formula, space group, method, remark, result
Al5Co2, #194, B3LYP, -, cell volume V (Z = 4) 384.2 Å³
BiPd2Ca5, #140, r²SCAN, -, cell volume V 913.6 Å³; number of atoms in the cell 32; volume per atom 28.55 Å³
CrRh2Sb, #139, r²SCAN, -, cell volume V (8 atoms) 122.0 Å³; volume per atom 15.25 Å³
Fe4Pt2Pd, I4mm, EAM (force field), doubtful: it relaxed to a cell whose proportions differ from the given one's by over 8%, cell volume V (Z = 2) 177.8 Å³